1. tetragonal Ti3MoNi2 (P4/mmm): DFT (r2SCAN) cell volume 85.02 Å³, number of formula units Z 1
2. Sc3Ga2Al2N7 (R3m): PET-OMat-S (machine-learned potential) volume of the conventional unit cell (hexagonal axes) 426.0 Å³, number of formula units Z 3, volume per atom 10.14 Å³
3. cubic MgRhCuGa (F-43m): optB88-vdW unit-cell volume 229.9 Å³, number of formula units Z 4, volume per atom 14.37 Å³
4. rhombohedral ZnGaSbTe (R3m): r²SCAN+D3(BJ)-ATM unit cell volume (hexagonal axes, Z = 3) 340.6 Å³
5. fcc Al: RPBE volume of the conventional unit cell 67.24 Å³, number of atoms in the cell 4
6. rhombohedral Mo2Mn3Co (R-3m): WC unit-cell volume (hexagonal axes) 214.5 Å³, number of atoms in the cell 18, volume per atom 11.92 Å³
7. tetragonal Ag2Cu5Al (I4/mmm): DFT-PBEsol unit cell volume (Z = 2) 209.5 Å³, volume per atom 13.10 Å³
8. beta-Si3N4 (P6_3/m): DFT (r2SCAN) unit cell volume 145.5 Å³, number of atoms in the cell 14
9. rhombohedral RbTbSe2 (R-3m): DFT (r2SCAN) volume of the conventional unit cell (hexagonal axes, Z = 3) 370.1 Å³
10. monoclinic K4Pd2TeSe3 (Cm): DFT-PBEsol cell volume V 555.6 Å³, number of formula units Z 2
11. trigonal SrMgAu2In2 (P-3m1): hybrid DFT (HSE06) unit cell volume 146.7 Å³, number of atoms in the cell 6
12. triclinic C18H12F4 (P-1): r²SCAN+D3(BJ) conventional cell volume (34 atoms) 335.8 Å³, volume per atom 9.876 Å³
13. hexagonal ZrWC2 (P-6m2): DFT-PBEsol unit-cell volume (Z = 1) 44.88 Å³, volume per atom 11.22 Å³
14. rhombohedral Tl2CuMgScTe4 (R3m): DFT (r2SCAN) unit-cell volume (hexagonal axes) 837.8 Å³, number of atoms in the cell 27
15. hexagonal Ni3Ge (P6_3/mmc): DFT (r2SCAN) unit cell volume 88.24 Å³, number of formula units Z 2, volume per atom 11.03 Å³
16. triclinic SiGeC2O8 (P1): MACE-MPA-0 (machine-learned potential) unit cell volume 155.3 Å³, number of formula units Z 1, volume per atom 12.94 Å³
17. trigonal TlAlMo2O8 (P-3m1): DFT (r2SCAN) cell volume 197.5 Å³, number of formula units Z 1, volume per atom 16.46 Å³
18. rhombohedral CsPbI3 (R-3c): PBEsol+D3(BJ) volume of the unit cell (hexagonal axes) 1339 Å³, number of atoms in the cell 30
19. tetragonal CaIn2GaAl (I-4m2): hybrid DFT (HSE06) conventional cell volume 247.3 Å³, number of atoms in the cell 10, volume per atom 24.73 Å³
20. tetragonal AlCrWO6 (P4_2nm): r²SCAN+U volume of the conventional unit cell (18 atoms) 180.0 Å³, volume per atom 10.00 Å³
21. triclinic ZnNi2AsO6 (P1): r²SCAN+U cell volume V 96.60 Å³, number of formula units Z 1
22. rhombohedral In4BAs4Sb (R3m): r²SCAN+D4 volume of the unit cell (hexagonal axes, Z = 3) 798.8 Å³, volume per atom 26.63 Å³
23. beta-NbPt3: revPBE cell volume 257.8 Å³, number of atoms in the cell 16
24. BaAg2SnS2Se2 (C2): hybrid DFT (HSE06) unit cell volume 435.0 Å³, number of formula units Z 2
25. trigonal Ta2Si4C5Ge (P3m1): rev-vdW-DF2 volume of the unit cell (Z = 1) 150.9 Å³
26. K4S5 (Cm): HSEsol conventional cell volume 508.7 Å³, number of atoms in the cell 18, volume per atom 28.26 Å³
27. tetragonal Mg4Ag4BiSb3 (I4mm): DFT (r2SCAN) volume of the unit cell (24 atoms) 540.9 Å³
28. monoclinic Cd4S3Te (Pm): TM unit-cell volume 218.1 Å³, number of formula units Z 1
29. rhombohedral Li4SrSb2 (R-3m): DFT (r2SCAN) unit cell volume (hexagonal axes, 21 atoms) 488.5 Å³
30. NbCu2 (I4/mmm): MACE-MPA-0 (machine-learned potential) unit cell volume (6 atoms) 84.64 Å³
31. monoclinic V2In3 (C2/m): DFT-PBEsol unit cell volume 186.3 Å³, number of formula units Z 2, volume per atom 18.63 Å³
32. LiNbO3-type ZnSnO3: rigid-ion Morse (force field) cell volume V (hexagonal axes, 30 atoms) 330.8 Å³